r²SCAN+rVV10 shifted to the HSE06 gap gives Na2TlAg3Cl6 [C2/m] a threshold energy for direct absorption of 1 per micrometer of 3.97 eV, a computed E_onset − E_g of 0.47 eV, a threshold energy for direct absorption of 10 per micrometer of 4.41 eV, a 589 nm absorption coefficient due to k-conserving transitions of 0.00 per μm and a maximum theoretical PV efficiency for a 0.5-micrometer-thick absorber (direct absorption only) of 0.0 %. r²SCAN+rVV10 gives Au2RuBr6 [C2/c] an average Bader volume per Au atom of 26.9 Å³, an average Bader volume per Ru atom of 14.1 Å³ and an average Bader volume per Br atom of 30.8 Å³. PBE0 gives the (In_Ga + Be_Ga) complex in monoclinic Ga2O3 an ε(1+/0) − E_v of 0.94 eV and an acceptor ionization energy (0/1-) of 1.55 eV. r²SCAN predicts that BaMgPt2Zn [I-4m2] has a nearest-neighbour Mg–Pt distance of 2.65 Å, a nearest-neighbour Pt–Zn distance of 2.65 Å and a nearest-neighbour Ba–Pt distance of 3.34 Å.